[LDA] NbScO₄ in C2/m: volume of the conventional unit cell = 314.4 Å³, number of atoms in the cell = 24, volume per atom = 13.10 Å³
[HSE06] GaHg₂AgTe₄ in I4̄2m: volume of the conventional unit cell = 529.0 Å³, number of formula units Z = 2, volume per atom = 33.06 Å³
[r²SCAN] Cr₃RbO₈ in C2/m: volume of the conventional unit cell (24 atoms) = 373.9 Å³, volume per atom = 15.58 Å³
[r²SCAN+rVV10] Ca3SeO6 in R-3: volume of the conventional unit cell (hexagonal axes, 30 atoms) = 361.4 Å³
[r²SCAN] Ga₂InPt in Cmcm: volume of the conventional unit cell = 288.8 Å³, number of atoms in the cell = 16, volume per atom = 18.05 Å³
[r²SCAN] Fe₂La₂CSi₂ in C2/m: volume of the conventional unit cell = 248.7 Å³, number of atoms in the cell = 14, volume per atom = 17.76 Å³
[PET-OMAD-S+D3(BJ) (machine-learned potential)] InSe in P1̄ (remark: doubtful: it relaxed to a cell whose proportions differ from the given one's by over 8%): volume of the conventional unit cell (4 atoms) = 95.06 Å³
[r²SCAN] Cs2Pd3Se4 in Fmmm: volume of the conventional unit cell (Z = 4) = 1065 Å³
[PBEsol] Ba₂SeTe in P4/mmm: volume of the conventional unit cell = 154.5 Å³, number of formula units Z = 1
[PBE] 4H-ZnSe in P6₃mc: volume of the conventional unit cell (8 atoms) = 188.4 Å³
[BEEF-vdW] InNaSe₂ in R3̄m: volume of the conventional unit cell (hexagonal axes) = 301.9 Å³, number of formula units Z = 3, volume per atom = 25.16 Å³
[GFN1-xTB (tight binding)] Ga₄AsP₃ in P4̄3m: volume of the conventional unit cell = 182.8 Å³, number of formula units Z = 1, volume per atom = 22.85 Å³
[HISS] zinc-blende ZnTe: volume of the conventional unit cell (8 atoms) = 227.8 Å³
[r²SCAN] Sn₂Co₃Fe₁₁ in Pm3̄m: volume of the conventional unit cell = 205.4 Å³, number of atoms in the cell = 16
[LDA] Mg₃BeS₄ in P4̄3m: volume of the conventional unit cell = 156.9 Å³, number of formula units Z = 1
[PBE+U] Ta₂CoBa₃O₉ in C2/m: volume of the conventional unit cell = 420.6 Å³, number of atoms in the cell = 30